Formula, Space group, Case, Method, Result
LaZn2Si2, I4/mmm, -, DFT-r2SCAN, phonon-limited resistivity at 300 K along the best direction in r2SCAN 12.62 μΩ cm; ratio of the highest to the lowest resistivity by direction in r2SCAN 2.46; phonon-limited resistivity at 77 K by Ziman's formula in r2SCAN 3.39 μΩ cm; rise of the phonon-limited resistivity with temperature at 300 K in r2SCAN 0.367 % per K; Drude lifetime of the electrons at 300 K in r2SCAN 8.3 fs; plasma energy in r2SCAN 5.32 eV
TiW2C3, R3m, -, DFT-r2SCAN, density 12.10 g/cm³; cohesive energy 7.67 eV/atom; states at Fermi level 0.09 per eV per atom
Ta2Si, I4/mcm, (211) face, DFT-r2SCAN, surface energy 2.72 J/m2
Pd2Pt4Cu3Zn3, P4/mmm, spin-unpolarized, DFT-r2SCAN, density 13.94 g/cm³; cohesive energy 4.33 eV/atom; states at Fermi level 0.31 per eV per atom